Q: What does r2SCAN+rVV10 give for Sr2CoN [P4/mmm]?
A: The energy above hull is 103 meV/atom, the cohesive energy is 3.86 eV/atom, the states at Fermi level is 0.51 per eV per atom, the unenhanced Sommerfeld coefficient is 4.84 mJ/(mol K²) and the density is 4.12 g/cm³.